At the DD-RSH-CAM level, a H interstitial in hexagonal GaInO3 [P6_3/mmc, #194] shows a (+/0) thermodynamic transition level above the valence band edge of 4.46 eV and a (+/0) thermodynamic transition level below the conduction band edge of 0.02 eV.
At the r²SCAN level, NiSi2P3 [Cm, #8] shows a heat of formation of -0.27 eV per atom.